Calculated properties

Y2ScAlO6 (space group P21/c), at 300 K by r²SCAN => a-axis lattice thermal conductivity of a single 100 nm grain 4.4 W m⁻¹ K⁻¹, lattice thermal conductivity κ_L of an individual 100 nm crystallite along the b axis 4.1 W m⁻¹ K⁻¹, intragranular κ_lat along the c axis (grain size 100 nm) 4.4 W m⁻¹ K⁻¹
HgCdIn6Ge6Sb2O28 (space group R-3m) by r²SCAN => shear modulus of elasticity 91 GPa, modulus of elasticity in tension 240 GPa
Sc₄Ir₇Sn₆ (space group Im-3m) by r²SCAN => shear modulus of elasticity 89.8 GPa, modulus of elasticity in tension 228 GPa, Poisson ratio 0.27, mass density 11.9 g/cm3, hydrostatic bulk modulus 166 GPa, universal anisotropic index 0.04
LiTlPu₂O₈ (space group Cmmm) by r²SCAN => Pu spin moment magnitude (with SOC) 1.71 μ_B
LaCuW₂O₈ (space group P-1) by r2SCAN + SOC (remark: The undoped crystal's own electrons and holes change the coefficient by 10 μV/K or more up to 10¹⁸ per cm³ at 900 K, and the second set's often at heavier doping and lower temperature too. Those values hang on the gap, and on giving electrons and holes the same relaxation time. r2SCAN usually makes a gap too narrow. HSE06 gives these bands a gap of 2.63 eV) => n_i at 900 K 5.6e+16 cm⁻³
La₅S₆ (space group C2/m) by r2SCAN+rVV10 => spectral reflectance R(λ) at 450 nm 13 %, spectral reflectance R(λ) at 550 nm 11 %, spectral reflectance R(λ) at 633 nm 7 %, spectral reflectance R(λ) at 650 nm 7 %
CaYRu₂In₄ (space group Amm2) by r²SCAN => unscreened plasma frequency 3.09 eV, Fermi velocity v_F (rms) 4.38 ×10⁵ m/s, electrical resistivity times electron MFP 23.7 ×10⁻¹⁶ Ω m², minimum plasma energy ħω_p 2.60 eV, maximum Drude plasma frequency 3.69 eV, ρλ along the most favorable axis 17.2 ×10⁻¹⁶ Ω m²
Ca₃Ga₂Si₃O₁₂ garnet by r2SCAN+rVV10 => compression modulus 168 GPa
Sc₂Ti₂O₅S₂ (space group I4/mmm) by r²SCAN => shear modulus of elasticity 66.1 GPa, modulus of elasticity in tension 174 GPa, Poisson ratio 0.31, mass density 3.64 g/cm3, hydrostatic bulk modulus 156 GPa, universal anisotropic index 0.51
ZnGaAl₅ (space group P4/mmm) by r²SCAN => electron occupation of the 3d subshell per zinc atom 9.9, centroid of the occupied Zn 3d PDOS (E_F = 0) -8.03 eV, electron occupation of the 4s subshell per gallium atom 1.2, centroid of the occupied Ga 4s PDOS (E_F = 0) -5.76 eV, electron occupation of the 4p subshell per gallium atom 2.1, centroid of the occupied Ga 4p PDOS (E_F = 0) -4.42 eV
KBaPS₄ (space group Pnma) by r2SCAN+rVV10 => hole eff. mass (b direction) 0.54 m_e, hole effective mass along the a axis 3.0 m_e, m_h* (∥ c) 7.2 m_e
MnGaGe (space group I4/mmm) by r²SCAN => L* 74, colour parameter a* 3, CIELAB b* (+ yellow, − blue) 0.00, CIELAB chroma 3
RuIrBi₆ (space group C2/m), 99Ru Mössbauer spectroscopy by r2SCAN+rVV10 => δ_IS (Ru, rel. to Ru metal) -0.59 mm/s, Mössbauer quadrupole coupling of ruthenium 0.19 mm/s, V_zz at the Ru nucleus 2.41 ×10²¹ V/m², Ru quadrupolar asymmetry parameter η_Q 0.29
Zr₄Cr₄Si₇ (space group I4/mmm) by r²SCAN => V_zz at the Cr nucleus -0.93 ×10²¹ V/m², Cr quadrupolar asymmetry parameter η_Q 0.40, Cr quadrupolar coupling constant C_Q (absolute value) 3.39 MHz, Cr NQR frequency ν_NQR (highest line) 1.74 MHz
S substituting for C at the TiC(111)/4H-SiC(0001) interface, 0.76×10¹⁴ per cm² by r²SCAN (remark: an idealized interface; this method failed its lab check on Si and Ge) => segregation energy from bulk 4H-SiC -4.65 eV, interfacial segregation energy relative to bulk TiC 0.25 eV, electron barrier change due to interface doping, Φ_Bn(doped) − Φ_Bn(clean) 0.00 eV
LiTlCl2 (space group Cmcm) by r2SCAN+rVV10 => mass density 4.69 g/cm3, E_compound − E_competing phases 25 meV atom⁻¹, energy of cohesion 3.29 eV per atom